DFT results

compound & space group & functional & remark & result \\
\hline
trigonal Au$_2$GeSTe$_2$ & P3m1, No. 156 & r²SCAN+SOC & - & conventional cell volume (Z = 1) 133.8 Å³; volume per atom 22.30 Å³ \\
tetragonal HgInGa$_4$Se$_8$ & P-42m, No. 111 & PET-MAD-S 1.6 (machine-learned potential) & - & conventional cell volume (14 atoms) 368.8 Å³; volume per atom 26.34 Å³ \\
monoclinic ordered Si$_{0.5}$Ge$_{2.5}$N$_4$ & Pm, No. 6 & DFT-PBE & - & conventional cell volume 172.6 Å³; number of atoms in the cell 14 \\
monoclinic Fe$_3$CuSb$_4$Te$_4$ & Pm, No. 6 & DFT-PBEsol & not the ground state & conventional cell volume 328.3 Å³; number of formula units Z 1 \\
monoclinic K$_2$SnGeH$_6$ & Pm, No. 6 & r²SCAN+rVV10 & - & conventional cell volume 172.5 Å³; number of atoms in the cell 10 \\
Th6Pd5Ag3 & R3 & DFT (r2SCAN) & - & conventional cell volume (hexagonal axes, 42 atoms) 996.7 Å³; volume per atom 23.73 Å³ \\
trigonal Sn$_3$GeS$_2$Se$_6$ & P3m1, No. 156 & r²SCAN+D3(BJ) & - & conventional cell volume 295.4 Å³; number of atoms in the cell 12 \\
rhombohedral LiLuO$_2$ & R-3m, No. 166 & DFT-PBEsol & - & conventional cell volume (hexagonal axes, Z = 3) 136.7 Å³; volume per atom 11.39 Å³ \\